Calculated properties

Formula & Symmetry & Theory & Result \\
\hline
tetragonal Fe6IrGe & P4/mmm & r2SCAN & N(EF) including spin-orbit coupling 0.63 per eV per atom \\
hexagonal U20Si16C3 & P6/mmm & r2SCAN & N(EF) including spin-orbit coupling 1.22 per eV per atom \\
hexagonal Rh2SnBi & P-6m2 & r2SCAN & N(EF) including spin-orbit coupling 0.46 per eV per atom \\
trigonal Ta4Nb2W3 & P-3m1 & r2SCAN & N(EF) including spin-orbit coupling 0.96 per eV per atom; E_coh (SOC) 7.34 eV per atom \\
orthorhombic Ba4PbSbO8 & Cmmm & r2SCAN & N(EF) including spin-orbit coupling 0.19 per eV per atom \\
tetragonal La2Pt3Ga4Sn & P-4m2 & r2SCAN & N(EF) including spin-orbit coupling 0.50 per eV per atom \\
tetragonal Hf5Fe4Co & P4/mmm & r2SCAN & N(EF) including spin-orbit coupling 0.38 per eV per atom; E_coh (SOC) 5.51 eV per atom \\
orthorhombic RbRhUS3 & Cmcm & r2SCAN & N(EF) including spin-orbit coupling 0.40 per eV per atom \\
orthorhombic Y7Ga2Te2 & Imm2 & r2SCAN & N(EF) including spin-orbit coupling 0.47 per eV per atom \\
Ag3AuTe2 & P-1 & r2SCAN+rVV10 & N(EF) including spin-orbit coupling 0.19 per eV per atom \\
TlMnNbTe3 & P21/m & r2SCAN+rVV10 & N(EF) including spin-orbit coupling 0.20 per eV per atom \\
orthorhombic ZrTi2Ir2In3 & Amm2 & r2SCAN & N(EF) including spin-orbit coupling 0.25 per eV per atom \\
tetragonal Ir3InGa2 & P4/mmm & r2SCAN & N(EF) including spin-orbit coupling 0.28 per eV per atom \\
monoclinic La3Au2N & C2/c & r2SCAN & N(EF) including spin-orbit coupling 0.57 per eV per atom \\
NiIrGe2 & Pmn21 & r2SCAN & N(EF) including spin-orbit coupling 0.17 per eV per atom \\
rhombohedral FrYbSe2 & R-3m & r2SCAN+rVV10 & N(EF) including spin-orbit coupling 0.79 per eV per atom \\
triclinic K7Pt4(CN)16·6H2O & P-1 & r2SCAN+rVV10 & N(EF) including spin-orbit coupling 0.017 per eV per atom; E_coh (SOC) 4.94 eV per atom \\
tetragonal Ag9In2Bi & P4/mmm & r2SCAN & N(EF) including spin-orbit coupling 0.28 per eV per atom \\
Hf2TaC2 & C2/c & r2SCAN & N(EF) including spin-orbit coupling 0.32 per eV per atom; E_coh (SOC) 7.78 eV per atom \\
hexagonal DyRhBi & P-62m & r2SCAN & N(EF) including spin-orbit coupling 0.49 per eV per atom \\
orthorhombic PuGa & Immm & r2SCAN & N(EF) including spin-orbit coupling 1.45 per eV per atom \\
orthorhombic TaFeNiIr & Pmmm & r2SCAN & N(EF) including spin-orbit coupling 0.38 per eV per atom; E_coh (SOC) 6.15 eV per atom \\
tetragonal Hf2ZrNbN & P4/mmm & r2SCAN & N(EF) including spin-orbit coupling 0.54 per eV per atom; E_coh (SOC) 6.52 eV per atom \\
monoclinic SrAu2BiSb & P2_1/m & r2SCAN+rVV10 & N(EF) including spin-orbit coupling 0.24 per eV per atom \\
tetragonal RhPt2Au & P4mm & r2SCAN & N(EF) including spin-orbit coupling 0.92 per eV per atom \\
tetragonal ZrTaSn & I4/mmm & r2SCAN & N(EF) including spin-orbit coupling 0.46 per eV per atom \\
monoclinic Cr2TiTe4 & Cm & r2SCAN & N(EF) including spin-orbit coupling 0.36 per eV per atom \\
triclinic TlAg2TcBr8 & P-1 & r2SCAN+rVV10 & N(EF) including spin-orbit coupling 0.12 per eV per atom \\
SrPt2Bi2 & P4/nmm & r2SCAN+rVV10 & N(EF) including spin-orbit coupling 0.51 per eV per atom \\
cubic YPt4In & F-43m & r2SCAN & N(EF) including spin-orbit coupling 0.49 per eV per atom \\
tetragonal Ti2TaSi2 & P4/mbm & r2SCAN & N(EF) including spin-orbit coupling 0.42 per eV per atom; E_coh (SOC) 6.01 eV per atom \\
tetragonal Pt5ZnAs & P4/mmm & r2SCAN & N(EF) including spin-orbit coupling 0.47 per eV per atom \\